Computed values

We ran Boltzmann equation in r2SCAN on Mg3WO6 (space group R3) (temperature: 300) and found that its mean lattice thermal conductivity in r2SCAN at 300 K is 6.9 W/(m K), its lattice thermal conductivity in its worst direction at 300 K by the Boltzmann equation in r2SCAN is 6.91 W/(m K), its ratio of the best direction's lattice thermal conductivity to the worst's at 300 K by the Boltzmann equation in r2SCAN is 1.00, its mean width of the phonons, as a share of their frequency, at 300 K by the Boltzmann equation in r2SCAN is 1.8 % and its share of the lattice thermal conductivity that is tunnelling between modes at 300 K by the Boltzmann equation in r2SCAN is 6 %. When KY2PS2 (space group P-3m1) (temperature: 300) is calculated with Boltzmann equation in r2SCAN, the mean lattice thermal conductivity in r2SCAN at 300 K is 5.8 W/(m K), the lattice thermal conductivity in its worst direction at 300 K by the Boltzmann equation in r2SCAN is 2.91 W/(m K), the ratio of the best direction's lattice thermal conductivity to the worst's at 300 K by the Boltzmann equation in r2SCAN is 2.47, the mean width of the phonons, as a share of their frequency, at 300 K by the Boltzmann equation in r2SCAN is 1.1 % and the share of the lattice thermal conductivity that is tunnelling between modes at 300 K by the Boltzmann equation in r2SCAN is 2 %. We ran Boltzmann equation in r2SCAN on PbHf(BO3)2 (space group R-3) (temperature: 300) and found that its mean lattice thermal conductivity in r2SCAN at 300 K is 2.47 W/(m K). When Th2N2Se (space group P-3m1) (temperature: 300) is calculated with Boltzmann equation in r2SCAN, the mean lattice thermal conductivity in r2SCAN at 300 K is 15.3 W/(m K).